r2SCAN+rVV10 run on La5C2I9 (P-1) finished: conduction-band effective mass 4° off the ac-plane normal = 1.9 mₑ, electron effective mass at 28° from the normal to the bc plane = 3.6 mₑ, conduction-band effective mass at 3° from [101] = 6.0 mₑ
DFT-r2SCAN run on Ca₃(PO₄)₂ (tricalcium phosphate) (P2₁/c, No. 14) finished: me* at 7° from the ab-plane normal = 0.55 mₑ, conduction-band effective mass at 7° from the a axis = 0.63 mₑ, me* along b = 0.64 mₑ
r2SCAN+rVV10 run on Rb₂ThSnTe₄ (P2/m, No. 10) finished: me* along b = 0.46 mₑ, me* along [101] = 0.73 mₑ, conduction-band effective mass at 6° from [101̄] = 12 mₑ
DFT-r2SCAN run on RhS2 (Pnma) finished: effective electron mass in the c direction = 0.82 mₑ, effective electron mass in the a direction = 1.1 mₑ, me* along b = 1.6 mₑ
r2SCAN+rVV10 run on Ba2N2Te (C2/m) finished: effective electron mass in the a direction = 0.23 mₑ, me* along b = 0.92 mₑ, me* (⊥ ab) = 7.6 mₑ
r2SCAN+rVV10 run on C20H18Br2O4 (P-1) finished: conduction-band effective mass at 3° from [11̄1] = 0.63 mₑ, me* at 16° from b = 2.8 mₑ, electron effective mass at 21° from the normal to the bc plane = 3.6 mₑ
DFT-r2SCAN run on NaAgPuS₃ (P2₁/m, No. 11) finished: conduction-band effective mass at 3° from [101] = 3.3 mₑ, me* along b = 7.5 mₑ, conduction-band effective mass at 17° from [101̄] = 25 mₑ
r2SCAN+rVV10 run on Ag₂PbAuCl₆ (P1̄, No. 2) finished: conduction-band effective mass at 17° from [101̄] = 5.1 mₑ, me* at 5° from b = 8.4 mₑ, me* at 23° from the ab-plane normal = 40 mₑ
r2SCAN+rVV10 run on ZnInAlSe₄ (I4̄, No. 82) finished: effective mass of electrons in the (001) plane = 0.17 mₑ, effective electron mass in the c direction = 0.29 mₑ
r2SCAN+rVV10 run on CdGa2Cl8 (C2/m) finished: electron effective mass at 9° from the normal to the bc plane = 0.48 mₑ, electron effective mass in a direction tilted 9 degrees from the c axis = 0.56 mₑ, me* along b = 0.68 mₑ
DFT-r2SCAN run on BaHg₂TcF₈ (P1̄, No. 2) finished: conduction-band effective mass at 4° from [11̄0] = 17 mₑ, electron effective mass in a direction tilted 20 degrees from the c axis = 48 mₑ
DFT-r2SCAN run on PbTcF6 (C2/m) finished: me* along b = 25 mₑ, effective electron mass in the a direction = 45 mₑ
r2SCAN+rVV10 run on Rb₂PuI₄Br₂ (C2/m, No. 12) finished: conduction-band effective mass at 2° from the a axis = 19 mₑ
r2SCAN+rVV10 run on Zn₂(O₂)F₄ (Cm, No. 8) finished: effective electron mass in the a direction = 2.9 mₑ, me* along b = 6.4 mₑ
r2SCAN+U run on FeOF (iron oxyfluoride) (P4₂/m, No. 84) finished: effective mass of electrons in the (001) plane = 28 mₑ, effective electron mass in the c direction = 13 mₑ
r2SCAN+U run on orthorhombic Cr2Mo3O12 (Pbcn) finished: me* along b = 2.4 mₑ, effective electron mass in the c direction = 22 mₑ